Simulation summary

When intermetallic Ba2Au4InAl3 in P-4m2 is calculated with r²SCAN, the field gradient Vzz (Ba) is 3.43 ×10²¹ V/m², the field gradient's asymmetry (Ba) is 0.17, the quadrupole coupling size (Ba) is 19.6 MHz, the highest NQR line (Ba) is 9.83 MHz, the field gradient Vzz (In) is -1.54 ×10²¹ V/m² and the field gradient's asymmetry (In) is 0.00.
When Ga4Al4TeSe7 in P3m1 (+1.5% biaxial strain in the (0001) plane) is calculated with r2SCAN+D3(BJ), the lattice constant a is 3.845 Å, the lattice constant c is 32.37 Å, the density is 4.276 g/cm³, the mean distance to the nearest neighbour is 2.477 Å, the shortest distance from Ga to its first shell of neighbours is 2.423 Å and the longest distance from Ga to its first shell of neighbours is 2.601 Å.
When Ba2PdAuAl6 in R-3m is calculated with r²SCAN, the states at Fermi level with spin-orbit coupling is 0.24 per eV per atom.
When the neutral Si vacancy (site 9 of 15) in ordered Sn0.0625Si0.9375 in P3m1 (64-atom host supercell, Si-rich regime) is calculated with TM (remark: doubtful: it includes the strain energy of another functional's geometry), the defect formation energy is 3.23 eV.
When alpha-AgGaO2 in R-3m (+0.8% uniaxial strain along [0001]) is calculated with LDA, the energy relative to the unstrained cell is 0.929 meV/atom and the uniaxial stress, positive in tension is 3.423 GPa.
When lead scandium protactinium oxide (Pb2ScPaO6) in C2/m is calculated with HSE, the calculated band gap is 2.93 eV.
We ran r²SCAN on intermetallic Ag7Zn4Al in C2/m and found that its colour CIELAB (L*) is 86, its colour CIELAB (a*) is 3, its colour CIELAB (b*) is 5 and its colour CIELAB (C*) is 5.
We ran r2SCAN+U+rVV10 on TiCF7 in P1 and found that its volume is 12.8 Å³/atom.